DFT results

TiGe2N4 (R-3)
functional: r²SCAN
unit cell volume (hexagonal axes, 126 atoms): 1628 Å³

Mn5Co2Ga (Pmn2_1)
functional: r²SCAN
unit-cell volume: 208.6 Å³
number of atoms in the cell: 16

CrMoO3 (R-3)
functional: r2SCAN+U
volume of the unit cell (hexagonal axes): 324.3 Å³
number of atoms in the cell: 30

AuIn2 (Fm-3m)
functional: PBEsol
unit-cell volume (12 atoms): 279.6 Å³

HfTa2NbC4 (R3m)
functional: r²SCAN
unit cell volume (hexagonal axes): 274.8 Å³
number of atoms in the cell: 24

B2O3 (C2)
functional: r²SCAN
unit cell volume: 499.6 Å³
number of formula units Z: 8

AlB2N3 (P-3m1)
functional: PBE+D3(BJ)
conventional cell volume: 129.5 Å³
number of formula units Z: 2

MgPd2As (Cmcm)
functional: r²SCAN
unit cell volume: 262.2 Å³
number of atoms in the cell: 16

Ga6Al2P7As (P3m1)
functional: PBEsol
conventional cell volume: 327.8 Å³
number of formula units Z: 1

In2AlSb3 (I-4m2)
functional: r²SCAN
volume of the unit cell (12 atoms): 398.4 Å³

ZrPt5Ga (P4/mmm)
functional: r²SCAN
unit cell volume (Z = 1): 114.5 Å³

Cd2MgS2Te (P3m1)
functional: r²SCAN
unit cell volume (Z = 1): 165.8 Å³

MgNi2O3 (C2/m)
functional: rigid-ion Morse (force field)
conventional cell volume (Z = 4): 223.2 Å³

VPd (Pnma)
functional: PBEsol
unit-cell volume: 218.7 Å³
number of atoms in the cell: 16

BeZnO2 (I-42d)
functional: PET-OMAD-S+D3(BJ) (machine-learned potential)
volume of the conventional unit cell: 140.9 Å³
number of formula units Z: 4

Hf3Co2CuInSb2 (Imm2)
functional: r²SCAN
cell volume (18 atoms): 337.0 Å³

Ba2CeReO6 (C2/m)
functional: r2SCAN+U
cell volume: 306.2 Å³
number of atoms in the cell: 20

TaV2C2 (C2/m)
functional: r²SCAN
volume of the unit cell: 890.4 Å³
number of atoms in the cell: 80

Cs2AgCoF6 (Fm-3m)
functional: MACE-MPA-0 (machine-learned potential)
unit cell volume (40 atoms): 721.9 Å³
volume per atom: 18.05 Å³

Cs2CuAuI6 (I4/mmm)
functional: HSE06
unit cell volume (20 atoms): 865.4 Å³
volume per atom: 43.27 Å³

Ba2Mn3O5 (Immm)
functional: PBEsol
volume of the conventional unit cell (20 atoms): 283.4 Å³

Y2HfP3 (I4/mmm)
functional: LDA
unit cell volume (12 atoms): 236.5 Å³
volume per atom: 19.71 Å³

Hf3FeIr2 (P4/mmm)
functional: PET-OMat-S (machine-learned potential)
conventional cell volume (6 atoms): 102.2 Å³

Ba2SrLu2O5Te (I4/mmm)
functional: HSE06
unit cell volume (Z = 4): 874.8 Å³
volume per atom: 19.88 Å³